First-principles data

PET-OMAD-S (machine-learned potential) predicts that AsB5P2Sb2 (space group Imm2) has a G_H of 94.76 GPa, an E_Hill of 229.0 GPa, a Poisson's ratio (Voigt–Reuss–Hill average) of 0.208, an estimated Vickers hardness (empirical correlation) of 14.31 GPa, a longitudinal sound speed in the polycrystalline material of 7.126 km s⁻¹ and a transverse sound velocity v_t of the polycrystalline aggregate of 4.326 km s⁻¹.
PET-OMAD-S (machine-learned potential) gives GeSiSn2 (space group R3m) a G_H of 23.20 GPa, an E_Hill of 60.69 GPa, an elastic constant C11 of 85.33 GPa, an elastic constant C12 of 35.52 GPa, an elastic constant C13 of 33.52 GPa and an elastic constant C33 of 98.55 GPa.
PET-MAD-S 1.6 (machine-learned potential) gives BaSrSTe (space group R3m) a G_H of 24.11 GPa, an E_Hill of 60.15 GPa, an elastic constant C11 of 68.67 GPa, an elastic constant C12 of 22.47 GPa, an elastic constant C13 of 27.53 GPa and an elastic constant C33 of 65.09 GPa.
PET-OMAD-S (machine-learned potential) gives B4P2BiSb (space group P3m1) a G_H of 83.02 GPa, an E_Hill of 202.8 GPa, an elastic constant C11 of 239.1 GPa, an elastic constant C12 of 71.14 GPa, an elastic constant C13 of 43.35 GPa and an elastic constant C33 of 298.9 GPa.
SevenNet-0 (machine-learned potential) gives LuCuO3 (space group Pm-3m) (on the lattice of LaCuO3) a G_H of 65.12 GPa, an E_Hill of 167.9 GPa, an elastic constant C11 of 235.0 GPa, an elastic constant C12 of 81.35 GPa, an elastic constant C44 of 58.31 GPa and a Poisson's ratio (Voigt–Reuss–Hill average) of 0.289.
PET-OMat-S (machine-learned potential) predicts that Cl6CsMnY (space group P-31c) has a G_H of 5.83 GPa, an E_Hill of 15.34 GPa, an ω_max(Γ) of the simulation cell of 285.9 1/cm, a ΔE relative to the P312 configuration of -0.076 meV per atom, a Poisson's ratio (Voigt–Reuss–Hill average) of 0.316 and a longitudinal sound speed in the polycrystalline material of 2.895 km s⁻¹.
SevenNet-0 (machine-learned potential) predicts that CsClF6 (space group R-3m) has a G_H of 5.03 GPa, an E_Hill of 13.49 GPa, an elastic constant C11 of 24.21 GPa, an elastic constant C12 of 11.00 GPa, an elastic constant C13 of 8.70 GPa and an elastic constant C33 of 21.58 GPa.
MACE-MPA-0 (machine-learned potential) gives C5Ti4W (space group P-6m2) a G_H of 61.69 GPa, an E_Hill of 172.2 GPa, an elastic constant C11 of 450.9 GPa, an elastic constant C12 of 207.3 GPa, an elastic constant C13 of 164.2 GPa and an elastic constant C33 of 496.0 GPa.
GGA-PBEsol predicts that F8Fe2Hf (space group I-42m) has a G_H of 31.59 GPa, an E_Hill of 87.11 GPa, an elastic constant C11 of 146.4 GPa, an elastic constant C12 of 94.93 GPa, an elastic constant C13 of 101.0 GPa and an elastic constant C33 of 211.7 GPa.
SevenNet-l3i5 (machine-learned potential) predicts that BaLi2O4Si (space group I-42m) has a G_H of 34.30 GPa, an E_Hill of 89.80 GPa, an elastic constant C11 of 125.9 GPa, an elastic constant C12 of 70.03 GPa, an elastic constant C13 of 50.90 GPa and an elastic constant C33 of 113.9 GPa.
PET-OMat-S (machine-learned potential) predicts that Bi2MnO6 (space group P-31m) (remark: not the ground state) has a G_H of 42.03 GPa, an E_Hill of 109.0 GPa, an elastic constant C11 of 191.9 GPa, an elastic constant C12 of 99.11 GPa, an elastic constant C13 of 49.83 GPa and an elastic constant C33 of 97.66 GPa.
PET-OMat-S (machine-learned potential) gives Mg3La3NiPd2 (space group P-62m) a G_H of 18.97 GPa, an E_Hill of 51.19 GPa, an elastic constant C11 of 73.10 GPa, an elastic constant C12 of 41.61 GPa, an elastic constant C13 of 50.85 GPa and an elastic constant C33 of 81.25 GPa.
PET-OMAD-S (machine-learned potential) predicts that pyrite-type F2Pd has a G_H of 23.94 GPa, an E_Hill of 67.15 GPa, an elastic constant C11 of 137.6 GPa, an elastic constant C12 of 103.2 GPa, an elastic constant C44 of 29.88 GPa and a Poisson's ratio (Voigt–Reuss–Hill average) of 0.402.
PET-MAD-S 1.6 (machine-learned potential) gives Cd3HgS2Se2 (space group R3m) a G_H of 14.12 GPa, an E_Hill of 38.81 GPa, an elastic constant C11 of 76.37 GPa, an elastic constant C12 of 42.02 GPa, an elastic constant C13 of 37.39 GPa and an elastic constant C33 of 79.19 GPa.
SevenNet-l3i5 (machine-learned potential) gives BaCl3ISr (space group R3m) a G_H of 6.47 GPa, an E_Hill of 17.13 GPa, an ω_max(Γ) of the simulation cell of 177.4 1/cm, a Poisson's ratio (Voigt–Reuss–Hill average) of 0.325, a longitudinal sound speed in the polycrystalline material of 2.678 km s⁻¹ and a transverse sound velocity v_t of the polycrystalline aggregate of 1.365 km s⁻¹.
PET-OMat-S (machine-learned potential) predicts that As4GeIn2Zn (space group I-42m) (with the lattice vectors of ZnIn2SnAs4) has a G_H of 28.46 GPa, an E_Hill of 69.19 GPa, an elastic constant C11 of 66.47 GPa, an elastic constant C12 of 27.44 GPa, an elastic constant C13 of 27.06 GPa and an elastic constant C33 of 68.62 GPa.